{"compound": "TiRuRhSb", "space_group": "I-4m2, tetragonal", "method": "r2SCAN meta-GGA", "unsigned quadrupole coupling constant (QCC) of Sb [MHz]": 41.5, "maximum antimony nuclear quadrupole resonance (NQR) frequency [MHz]": 12.5}